Calculated properties

## LaSiTe3 [P2_1/c, No. 14]
r²SCAN + SOC results
magnitude of the valence-band spin splitting: 0.00 meV
coefficient α of the SOC-induced valence-band spin splitting: 0.00 eV Å
spin splitting ΔCB: 0.00 meV
coefficient α of the linear-in-k spin splitting in the conduction band: 0.00 eV Å

## WN(10-12) (P-6m2)/Cu3Sn(001) (Pmmn)
r²SCAN+rVV10 results
ideal work of separation: 3.27 J m-2
shortest distance across the interface: 2.47 Å
interfacial contact potential: -0.19 eV

## UFeAs2 [P4/nmm]
r2SCAN meta-GGA results
minimum iron–arsenic bond distance d_min: 2.52 Å
shortest As–As distance: 2.80 Å
minimum uranium–arsenic bond distance d_min: 2.97 Å

## TlV3O9(111) surface [C2/c, No. 15]
r2SCAN meta-GGA results
remark: may be polar
surface energy γ: 0.50 J m-2

## W5RuN6 [P-6m2, No. 187]
r2SCAN meta-GGA results
near-Fermi-level density of states (DOS, window half-width ≈ 0.4 eV): 0.534 states/eV per atom

## CsHoS2 [R-3m, No. 166], conduction electrons
HSE06 hybrid DFT results
highest power factor normalised by the relaxation time at 300 K: 11 ×10¹⁰ W/(m K² s)
highest power factor normalised by the relaxation time at 600 K: 30 ×10¹⁰ W/(m K² s)
highest power factor normalised by the relaxation time at 900 K: 55 ×10¹⁰ W/(m K² s)

## Mg5RhAg [P4/mmm, No. 123], Au_Ag defect, 1 out of 4
PBEsol+DMFT results
largest lasting magnetic moment of any d shell in the paramagnetic regime: 0.023 Bohr magnetons
maximum equal-time d-shell moment: 0.846 Bohr magnetons

## Hf2Ti4In2N [I4/mmm]
r2SCAN meta-GGA results
E_form: -0.59 eV/atom

## LiAg3Mn2O6 [C2/m]
r²SCAN+U results
TN: 72 K
magnetic transition temperature (MFA): 93 K
Weiss constant θ: 62 K
energy span of the magnon dispersion: 21 meV
maximum magnon velocity v_max: 2.7 km/s

## Ti2V2Ga [C2/m]
r2SCAN meta-GGA results
calculated band gap Eg: 0.00 eV

## ZrTa2C3 [Immm, No. 71]
r2SCAN meta-GGA results
net spin moment: 0.00 Bohr magnetons per atom

## Ti_Ni substitutional defect at the interface between NiSi(001) and Si(001), sheet concentration of 1.12×10¹⁴ atoms/cm²
HSE06 hybrid DFT results
remark: an idealized interface; the same calculation in r2SCAN failed its lab check
n-type Schottky barrier height: 0.82 eV
p-type SBH: 0.33 eV

## AlCr2VS6 [R3, No. 146]
r²SCAN + SOC results
magnetization due to electron spin: 0.54 T

## Nd3AgSiS7 [P6_3, No. 173]
r2SCAN meta-GGA results
high-frequency dielectric constant ε∞: 6.76
ε_ion: 8.07
refractive index: 2.60
birefringence Δn: 0.031
sub-bandgap reflectance: 0.197
electronic contribution to the polarizability: 41.7 Å³ per formula unit

## LaCuGa2Al [I-4m2]
r2SCAN meta-GGA results
interband part of Im ε(ω) at a photon energy of 0.5 eV: 37
interband part of Im ε(ω) at a photon energy of 0.75 eV: 27
interband part of Im ε(ω) at a photon energy of 1 eV: 31
interband part of Im ε(ω) at a photon energy of 1.25 eV: 30
interband part of Im ε(ω) at a photon energy of 1.5 eV: 26
interband part of Im ε(ω) at a photon energy of 2 eV: 21

## AgCuHgGeS4 [I-4]
HSE06 hybrid DFT results
calculated minimum vertical gap between the valence and conduction bands: 1.07 eV

## MgGaTlSe2Te2 [C2], +4.5% shear strain between [001] and [010]
DFT-LDA results
calculated band gap Eg: 0.51 eV

## CaPd2AsP3 [Imm2, No. 44], +2.4% (001) biaxial strain
DFT (PBEsol) results
softest optical mode frequency at q = 0 (negative if unstable): 16.78 cm⁻¹

## U4Ni11Ga20 [C2/m, No. 12]
r2SCAN meta-GGA results
density of electronic states at εF: 0.46 per eV per atom

## Hg2As3Br [C2/c, No. 15], conduction electrons
r²SCAN + SOC results
highest power factor normalised by the relaxation time at 300 K: 9.2 ×10¹⁰ W/(m K² s)
highest power factor normalised by the relaxation time at 600 K: 25 ×10¹⁰ W/(m K² s)
highest power factor normalised by the relaxation time at 900 K: 40 ×10¹⁰ W/(m K² s)

## Li2CoIn8 [P4/mmm]
r2SCAN meta-GGA results
density ρ: 6.88 g/cm3
energy relative to competing phases: 23 meV per atom
energy of cohesion: 2.59 eV/atom
density of states at the Fermi energy: 0.35 per eV per atom

## YSc3Fe [Pm-3m, No. 221]
r2SCAN meta-GGA results
density of electronic states at εF: 1.01 per eV per atom

## CoAs2 [P21/c], Te on As's site, site 4e at 0.35 0.63 0.13, in the growth that favours it most
r²SCAN with HSE06 band edges results
ΔHf (EF = E_VBM + Eg/2): 0.10 eV

## TbHg(110) (Pm-3m)/CaMg2As2(0001) (P-3m1)
r²SCAN+rVV10 results
shortest distance across the interface: 2.73 Å
interface dipole potential: 0.603 eV